Calculated properties

| Crystal | Symmetry | System | Method | Remark | Result |
|---|---|---|---|---|---|
| GaLa | C2/c, monoclinic | point defect Sn_Ga, 1 in 14 | r²SCAN | - | density of states within about 0.4 eV of the Fermi level 0.869 states/eV per atom |
| IrCoTi₂ | Fm3̄m, cubic | - | r²SCAN | - | shear modulus 86.8 GPa; Young's modulus 228 GPa; Poisson ratio 0.31; density 10.1 g/cm³; hydrostatic bulk modulus 202 GPa; universal anisotropy index 0.19 |
| NpLa₂O₆ | C2/m, monoclinic | - | r2SCAN+U | - | field gradient Vzz (La) 3.63 ×10²¹ V/m²; field gradient's asymmetry (La) 0.45; quadrupole coupling size (La) 18.1 MHz; highest NQR line (La) 3.79 MHz |
| Ag2SiO3 | P212121 | B on Si's site | r2SCAN with HSE06 band edges | - | transition level above valence band (0/-1) 0.97 eV; transition level below conduction band (0/-1) 1.05 eV |
| amorphous Hf₁₆Si₁₃.₆Al₁₀.₄O₃₀N₃₀ | - | - | r2SCAN+rVV10 | a learned potential made the glass | density 6.18 g/cm³ |
| Cu(O2)F | Pmn21 | - | r²SCAN | - | bulk modulus 93 GPa |
| CuPS₃ | P4₂/mnm, tetragonal | - | r2SCAN with spin–orbit coupling | The undoped crystal's own electrons and holes change the coefficient by 10 μV/K or more up to 10¹⁸ per cm³ at 900 K, and the second set's often at heavier doping and lower temperature too. Those values hang on the gap, and on giving electrons and holes the same relaxation time. r2SCAN usually makes a gap too narrow | undoped Seebeck coefficient (900 K) 181 μV/K |
| Pt₇ScSr₂P₃ | I4̄m2, tetragonal | - | r²SCAN | - | absorption of a small sphere in water (400 to 700 nm) 17 μm²/μm³; absorption of a small sphere in water (700 to 1350 nm) 4.1 μm²/μm³ |
| W₃TaS₅Se₃ | Pm, monoclinic | point defect Mo_W (next to 2 S and 4 Se), 1 in 6 | r2SCAN+D3(BJ) | - | substitution energy -0.34 eV |
| NiBiLaBaO₆ | P1, triclinic | - | r2SCAN+U | - | vibrational free energy (50 K) 51 meV/atom; vibrational free energy (100 K) 49 meV/atom; vibrational free energy (200 K) 36 meV/atom; vibrational free energy (298 K) 15 meV/atom; vibrational free energy (600 K) -90 meV/atom; vibrational free energy (1000 K) -286 meV/atom |
| AgAuBi | P4/nmm | - | r²SCAN | - | mean Bader charge (Ag) 0.09 e; mean Bader charge (Au) -0.58 e; mean Bader charge (Bi) 0.49 e |
| GeO | P2₁2₁2₁, orthorhombic | - | r²SCAN | - | density 4.74 g/cm³; energy above competing phases 186 meV/atom; cohesive energy 4.51 eV/atom |